As measured, BePo (F-43m) has a density of 7.3 g/cm³ (sphalerite). When cubic BePo in #216 is calculated with HSE06+D3, the theoretical least direct gap is 2.87 eV, the theoretical band gap with spin-orbit coupling is 1.22 eV, the density is 7.67 g/cm³ and the energy above competing phases is -86 meV/atom.
When Ag2BeSnS4 in I-42m is calculated with r2SCAN+rVV10, the density is 4.70 g/cm³, the energy above competing phases is 51 meV/atom and the cohesive energy is 3.76 eV/atom.
We ran r2SCAN+rVV10 with HSE06 band edges on the H vacancy in monoclinic C$_6$H$_5$Cl$_2$NaO$_4$S in #14 (4e (0.26, 0.67, 0.75), μ$_i$ from equilibrium with the host's decomposition phases) and found that its formation energy with Fermi level in mid gap is 2.14 eV.
We ran r2SCAN+rVV10 on amorphous Si45B32Al23 oxide (remark: a learned potential made the glass; the cells have voids) and found that its Cahill-Pohl minimum thermal conductivity at 300 K is 1.0 W/(m K), its Cahill-Pohl minimum thermal conductivity at high temperature is 1.1 W/(m K), its longitudinal speed of sound is 5.32 km/s and its transverse speed of sound is 3.22 km/s.
We ran r2SCAN+rVV10 with HSE06 band edges on the Ga vacancy in orthorhombic GaInS$_3$ in #36 (at the allowed chemical potentials that minimize its formation energy) (remark: further charges may be stable) and found that its formation energy with Fermi level at valence band top (charge +3) is -0.65 eV, its formation energy with Fermi level at valence band top (charge +2) is 0.08 eV, its formation energy with Fermi level at valence band top (charge +1) is 0.75 eV, its formation energy with Fermi level at valence band top (charge 0) is 2.62 eV, its formation energy with Fermi level at valence band top (charge -1) is 3.92 eV and its formation energy with Fermi level at valence band top (charge -2) is 5.73 eV.
We ran r²SCAN on thiospinel CoRh$_2$S$_4$ in #227 (at T = 300 K) and found that its lattice thermal conductivity is 30 W/(m K), its isotopically pure lattice thermal conductivity is 30 W/(m K), its lattice thermal conductivity in 100 nm grains is 11 W/(m K), its lattice thermal diffusivity is 14 mm²/s, its isochoric heat capacity is 2.15 MJ/(m³ K) and its heat capacity weighted anharmonic linewidth percent of frequency is 0.56.
We ran HISS+SOC on tetragonal Au$_2$GaInSe$_4$ in #82 and found that its mean electron mass is 0.05 m_e.
We ran r²SCAN on NaSn(CO₃)(PO₄) in P2₁/m and found that its field gradient Vzz (C) is 2.68 ×10²¹ V/m², its field gradient's asymmetry (C) is 0.68, its field gradient Vzz (P) is 0.25 ×10²¹ V/m² and its field gradient's asymmetry (P) is 0.34.